Computed values

Formula	Symmetry	Case	Theory	Remark	Result	observed
Cs9AuO(041) slab	No. 65	-	r²SCAN	perhaps lowered by a distortion	surface energy 0.07 J/m2	-
LaHf2F11	No. 72	-	r²SCAN	-	isochoric specific heat at 298 K 0.422 J/(g K)	-
RhCoP(100) slab	No. 129	3.5 Å slab	PBEsol+DMFT	-	largest lasting moment of a d shell in the paramagnet 0.472 μB; largest instantaneous moment of a d shell 1.445 μB; mass enhancement of the quasiparticles 1.630	-
Ba2Ag3GaAl4	No. 21	-	r²SCAN	-	density of states within about 0.4 eV of the Fermi level 0.531 states/eV per atom	-
In8Ga3Sn4	P-4m2	-	r²SCAN	-	states at the Fermi level per eV per atom of its element (In 5s) 0.12; states at the Fermi level per eV per atom of its element (In 5p) 0.26; states at the Fermi level per eV per atom of its element (Ga 4s) 0.11; states at the Fermi level per eV per atom of its element (Ga 4p) 0.24; states at the Fermi level per eV per atom of its element (Sn 5s) 0.091; states at the Fermi level per eV per atom of its element (Sn 5p) 0.40	-
MgFe2ZnGe2	No. 129	-	r²SCAN	-	magnetic moment 0.81 μB/atom	-
Pd6PtBi2	No. 12	-	r²SCAN	-	mean Bader charge (Pd) -0.16 e; mean Bader charge (Pt) -0.48 e; mean Bader charge (Bi) 0.72 e	-
orthorhombic AgGaS2	-	-	r²SCAN	-	energy above hull 0.0 meV/atom; cohesive energy 3.54 eV/atom; density 4.65 g/cm³	AgGaS2 (I-42d): density 4.58 g/cm³